Computed values

formula & symmetry & functional & volume of the unit cell (76 atoms) [Å³] \\
\hline
C16H13N3O5S & P-1, #2 & r2SCAN+rVV10 & 723.5 \\